{"compound": "MgZn5Te6", "space_group": "R3", "method": "DFT (PBEsol)", "volume of the conventional unit cell (hexagonal axes) [Å³]": 1039, "number of atoms in the cell": 36, "volume per atom [Å³]": 28.86}
{"compound": "rhombohedral NaTaN₂", "space_group": "R3̄m", "method": "SevenNet-l3i5 (machine-learned potential)", "volume of the conventional unit cell (hexagonal axes) [Å³]": 146.2, "number of formula units Z": 3, "volume per atom [Å³]": 12.18}
{"compound": "monoclinic C₁₆H₁₂Te₂", "space_group": "P2₁", "method": "r2SCAN+D3(BJ)-ATM", "volume of the conventional unit cell [Å³]": 716.0, "number of atoms in the cell": 60, "volume per atom [Å³]": 11.93}
{"compound": "tetragonal Al₄GeTe", "space_group": "P4/nmm", "method": "r2SCAN+rVV10", "volume of the conventional unit cell (Z = 2) [Å³]": 241.3, "volume per atom [Å³]": 20.11}
{"compound": "hexagonal TiO₂", "space_group": "P6₃/mmc", "method": "DFT (PBE)", "volume of the conventional unit cell (12 atoms) [Å³]": 296.7}
{"compound": "tetragonal Ba₃TaTi₂O₉", "space_group": "P4/mmm", "method": "DFT (PBEsol)", "volume of the conventional unit cell [Å³]": 194.1, "number of atoms in the cell": 15}
{"compound": "triclinic Ti₆CBr₁₂", "space_group": "P1̄", "method": "r2SCAN+U+rVV10", "volume of the conventional unit cell [Å³]": 463.2, "number of formula units Z": 1}
{"compound": "monoclinic LaYCu₂O₄", "space_group": "P2/m", "method": "r2SCAN meta-GGA", "volume of the conventional unit cell (Z = 1) [Å³]": 133.5}
{"compound": "trigonal Pt₇Rh₃", "space_group": "P3m1", "method": "DFT (PBEsol)", "volume of the conventional unit cell [Å³]": 146.7, "number of atoms in the cell": 10}
{"compound": "monoclinic ScIn₂AlGaN₅", "space_group": "Cm", "method": "DFT (PBEsol)", "volume of the conventional unit cell [Å³]": 264.8, "number of formula units Z": 2, "volume per atom [Å³]": 13.24}
{"compound": "rocksalt InAs", "space_group": "Fm3̄m", "method": "r2SCAN meta-GGA", "volume of the conventional unit cell (8 atoms) [Å³]": 184.1}
{"compound": "cristobalite-type BAsO₄", "space_group": "I4̄", "method": "r2SCAN meta-GGA", "volume of the conventional unit cell (12 atoms) [Å³]": 137.0, "volume per atom [Å³]": 11.42}
{"compound": "monoclinic CuZnCoF₆", "space_group": "C2/c", "method": "r2SCAN+U", "volume of the conventional unit cell (36 atoms) [Å³]": 410.0}
{"compound": "delta-NaAsSe₂", "method": "r2SCAN meta-GGA", "volume of the conventional unit cell [Å³]": 1718, "number of atoms in the cell": 64}
{"compound": "hexagonal WMoS₂Te₂", "space_group": "P6̄m2", "method": "rVV10", "volume of the conventional unit cell [Å³]": 133.3, "number of atoms in the cell": 6, "volume per atom [Å³]": 22.22}
{"compound": "orthorhombic Cd₂SnO₄", "method": "DFT (PBE)", "volume of the conventional unit cell [Å³]": 186.3, "number of formula units Z": 2}